Computed values

Q: What does r²SCAN+rVV10 give for ordered In0.2Al0.8Sb(110) surface [Imm2] (terminated by half a plane of In, with Sb beneath, from the bulk band edges)?
A: The conduction band minimum below the vacuum level is 3.6 eV.

Q: What does r²SCAN give for ZrPd2Te4 [Cmcm]?
A: The (ρλ)_max (worst transport axis) is 76.6 ×10⁻¹⁶ Ω m².